Calculated properties

[r2SCAN meta-GGA] Ba2ZnGa2 (space group C2/m): reflectivity at 450 nm = 53 %, reflectivity at 550 nm = 49 %, reflectivity at 633 nm = 47 %, reflectivity at 650 nm = 47 %
[r2SCAN meta-GGA] MoN12 (space group R-3, No. 148): theoretical smallest valence-to-conduction band separation at the same k-point = 2.59 eV
[r2SCAN meta-GGA] Ta2NiRh (space group P4mm, No. 99): ε1 at 633 nm = 3.1, ε2 at 633 nm = 27
[r2SCAN+rVV10] Ca6As2PS (space group P21/c, No. 14): partial DOS of Ca 3d states at EF per eV and Ca atom = 0.18, partial DOS of As 4s states at EF per eV and As atom = 0.006, partial DOS of As 4p states at EF per eV and As atom = 0.049, partial DOS of P 3p states at EF per eV and P atom = 0.025, partial DOS of S 3p states at EF per eV and S atom = 0.012
[PBEsol+D3(BJ)] Na3AuO (space group Pm-3m), +2% biaxial strain in the (001) plane: mean atomic volume = 18.3 Å³/atom
[r2SCAN+rVV10] TaSe3 (space group P21/m, No. 11), calculated at 300 K: median group velocity of heat-carrying phonons along the direction of highest thermal conductivity = 1.9 km s⁻¹, τ_median of heat carriers along the axis of largest κ = 21 ps
[r2SCAN+rVV10] Y4MgAg3 (space group Im-3m, No. 229): mean atomic volume = 24.3 Å³/atom
[HISS] CuSnBi (space group P63mc): density of states within about 0.2 eV of the Fermi energy = 0.351 states/eV per atom
[r2SCAN meta-GGA] MgCu4As2 (space group R-3m, No. 166): heat of formation = -0.14 eV/atom
[r2SCAN meta-GGA] CaLa2Ni (space group Cmcm, No. 63): electronic DOS at the Fermi energy = 0.80 per eV per atom
[r2SCAN meta-GGA] Hf10NbAlSb4 (space group I422, No. 97): product of resistivity and electron mean free path along the least favourable axis = 31.8 ×10⁻¹⁶ Ω m²
[r2SCAN meta-GGA] Hf2ZrPtAu2Al3 (space group Amm2): electronic DOS at the Fermi energy = 0.30 per eV per atom
[DD-r2SCANH] HfW2O8 (space group P-3m1, No. 164), -1.6% isotropic strain within the (0001) plane: theoretical band gap = 6.76 eV
[r2SCAN meta-GGA] NiCr2S4 (space group C2/m), (30-1) surface, ending in 2 S over NiCr2: surface relaxation Δz of the outer S atoms (relative to the slab center, outward positive) = -0.02 Å
[HSE06 hybrid DFT] LaScGeN2O2 (space group P3m1, No. 156): mean atomic volume = 15.8 Å³/atom
[r2SCAN meta-GGA] YAg2Ga2 (space group I4/mmm, No. 139): mean atomic volume = 19.6 Å³/atom